[DFT (r2SCAN)] ordered Cd₀.₂₅Hg₀.₇₅Se₀.₂₅S₀.₂₅Te₀.₅ (space group Cm, #8): unit cell volume = 503.5 Å³, number of atoms in the cell = 16
[PET-OMat-S (machine-learned potential)] Li9Ge4 (space group P63/mmc): unit cell volume = 407.1 Å³, number of atoms in the cell = 26
[DFT (r2SCAN)] Zn₃BeS₂Se₂ (space group Amm2, #38): unit cell volume (Z = 2) = 315.6 Å³
[PET-OMAD-S (machine-learned potential)] K2CdBr2Cl2 (space group C2/m): unit cell volume (14 atoms) = 418.1 Å³
[r²SCAN+U] molybdenum pentoxide (space group P2₁/m, #11): unit cell volume (Z = 4) = 433.4 Å³, volume per atom = 15.48 Å³
[r²SCAN0] tetragonal tungsten disilicide (space group I4/mmm, #139): unit cell volume (6 atoms) = 79.14 Å³, volume per atom = 13.19 Å³
[SG4] SrCu2Sn2 (space group C2/m): unit cell volume = 217.9 Å³, number of formula units Z = 2
[r²SCAN+U] Cu₂PrBa₂TlO₇ (space group P4/mmm, #123): unit cell volume = 192.5 Å³, number of formula units Z = 1
[DFT (PBEsol)] HgPbSnO₂Cl₂ (space group Cm, #8): unit cell volume = 296.9 Å³, number of atoms in the cell = 14
[DFT (r2SCAN)] rubidium potassium plutonium oxide (Rb₃K₂PuO₆) (space group C2/m, #12): unit cell volume (24 atoms) = 456.7 Å³
[r²SCANh] In₂AgAsSe₂ (space group I4̄m2, #119): unit cell volume = 336.6 Å³, number of formula units Z = 2, volume per atom = 28.05 Å³
[hybrid DFT (HSE06)] KLiMgTe2 (space group P3m1): unit cell volume = 158.1 Å³, number of formula units Z = 1
[DFT (r2SCAN)] Nb₆C₃N (space group R3, #146): unit cell volume (hexagonal axes, 30 atoms) = 385.8 Å³, volume per atom = 12.86 Å³
[r²SCANh] magnesium cadmium sulfide (Mg₅CdS₆) (space group Cm, #8): unit cell volume = 552.7 Å³, number of atoms in the cell = 24
[DFT (r2SCAN)] sodium chloride: unit cell volume = 177.4 Å³, number of formula units Z = 4
[r²SCAN+rVV10] La₈P₃OTe₄ (space group R3̄m, #166): unit cell volume (hexagonal axes) = 1393 Å³, number of atoms in the cell = 48